Q: What does EAM (force field) give for Cu3Co (space group R-3m)?
A: The unit cell volume (hexagonal axes, Z = 3) is 139.8 Å³.